Simulation summary

- NbMo2ReS8 (#25): rev-vdW-DF2 conventional cell volume (Z = 1) 213.5 Å³